Simulation summary

HSE06 gives gallium monoxide (GaO) (Imm2) a calculated minimum direct band gap of 2.84 eV and a calculated band gap with SOC of 2.82 eV.
HSE06 gives Rb2FeF4 (I4/mmm) a calculated minimum direct band gap of 3.62 eV.